We ran r²SCAN+rVV10 on Al(001) on N-ended Ta2N(−12−11) (ε-Fe2N structure) and found that its interfacial distance is 0.99 Å. We ran r²SCAN+rVV10 on zirconium(0001) on paratellurite-structured tellurium dioxide (101) (remark: the interface didn't stay intact) and found that its interfacial distance is -0.74 Å. When W(110) on YPO4(100) (zircon structure) is calculated with r²SCAN+rVV10, the interfacial distance is 2.14 Å. When ruthenium aluminide (110) on orthorhombic perovskite-structured lanthanum scandate (100) is calculated with r²SCAN+rVV10, the interfacial distance is 1.44 Å. We ran r²SCAN+rVV10 on hafnium(0001) on Co2Si-structured dinickel silicide (101) and found that its interfacial distance is 1.86 Å. We ran r²SCAN+rVV10 on In(101) on Si-ended La2SiO5(010) (X1 oxyorthosilicate structure) and found that its interfacial distance is 2.19 Å. We ran r²SCAN+rVV10 on hafnium(0001) on N-terminated δ-MoN-structured molybdenum mononitride (11−20) and found that its interfacial distance is 0.84 Å. We ran r²SCAN+rVV10 on platinum(001) on scheelite-structured YLF(112) and found that its interfacial distance is 1.97 Å. When indium(101) on zirconia(110) (polar orthorhombic hafnia type) is calculated with r²SCAN+rVV10, the interfacial distance is 2.45 Å. We ran r²SCAN+rVV10 on antimony(0001) on rock salt-structured hafnium carbide (110) and found that its interfacial distance is 1.65 Å. We ran r²SCAN+rVV10 on Pt(111) on LiCl(110) (rock salt structure) and found that its interfacial distance is 2.55 Å. We ran r²SCAN+rVV10 on iridium(111) on β-YF3-structured yttrium fluoride (010) and found that its interfacial distance is 2.78 Å. When nickel(111) on titanium disilicide (111) (C49 type) is calculated with r²SCAN+rVV10, the interfacial distance is 0.99 Å. We ran r²SCAN+rVV10 on chromium(110) on lithium niobate-structured lithium tantalate (11−20) and found that its interfacial distance is 1.36 Å. When Cd(0001) on BaF2(111) (fluorite structure) is calculated with r²SCAN+rVV10, the interfacial distance is 2.84 Å. When chromium(110) on rhombohedral trifluoride-structured aluminum fluoride (11−20) is calculated with r²SCAN+rVV10, the interfacial distance is 1.74 Å. We ran r²SCAN+rVV10 on Au(001) on YF3(010) (β-YF3 structure) and found that its interfacial distance is 2.70 Å. When iridium(001) on MnP-structured platinum silicide (111) is calculated with r²SCAN+rVV10, the interfacial distance is 1.87 Å. When bismuth(0001) on SrO-terminated cubic perovskite-structured strontium titanate (001) is calculated with r²SCAN+rVV10, the interfacial distance is 3.45 Å. We ran r²SCAN+rVV10 on cobalt(0001) on TaN-terminated tantalum nitride (11−21) (ε-TaN type) and found that its interfacial distance is 1.78 Å. We ran r²SCAN+rVV10 on cerium(001) on orthorhombic perovskite-structured lanthanum scandate (100) and found that its interfacial distance is 1.71 Å. We ran r²SCAN+rVV10 on Pb(001) on HfO2(111) (baddeleyite structure) and found that its interfacial distance is 2.67 Å. When Ir(111) on Ca-ended CaTiO3(010) (orthorhombic perovskite structure) is calculated with r²SCAN+rVV10, the interfacial distance is 2.47 Å. When copper(001) on Sr-terminated orthorhombic perovskite-structured strontium hafnate (010) is calculated with r²SCAN+rVV10, the interfacial distance is 2.32 Å.